SmBO3 (P-1), interstitial O; DD-RSH-CAM (remark: further charges may be stable; 4f levels left out); acceptor ionization energy (0/1-) 3.64 eV; charge-state transition level (0/1-) under the CBM 5.17 eV; charge-state transition level (1-/2-) referenced to the VBM 3.66 eV; charge-state transition level (1-/2-) under the CBM 5.15 eV